Crystal & Space group & Case & expt. & Method & Theoretical energy gap [eV] \\
\hline
Ni$_4$Pt$_5$(110) slab & I4/mmm & 22.7 Å film & - & DFT (PBEsol) & 0.00 \\
HfCa$_6$S$_8$ & Fm$\bar{3}$m & +3% uniaxial strain along [111], other dimensions held & - & OFR2 & 2.42 \\
Co$_2$(SO$_4$)$_3$ (cobaltic sulfate) & R$\bar{3}$c & - & - & HSE06 hybrid DFT & 2.16 \\
V$_6$O$_{13}$ (hexavanadium tridecaoxide) & Cm & - & V6O13 (phase not stated): band gap 0.12 eV (100 K, insulating phase, approximate, angle-integrated photoemission gap, soft X-ray photoemission) & HSE06 hybrid DFT & 0.00 \\
PdCuAgF$_6$ & P4$_2$nm & - & - & HSE06 hybrid DFT & 0.15 \\
α-zinc metaphosphate & - & - & - & HSE06 hybrid DFT & 7.08 \\
ZnSi$_{0.25}$Ge$_{0.75}$P$_2$ & I$\bar{4}$2d & statistically disordered mixed crystal & - & HSE06 hybrid DFT & 1.92 \\
Ag3Te2Cl2 & C2/m & - & - & r2SCAN+rVV10 & 0.00 \\